Calculated properties

Crystal	Space group	Functional	Total magnetic moment per formula unit [μB]
CrCl₂	Pnnm	DFT-r2SCAN	0.00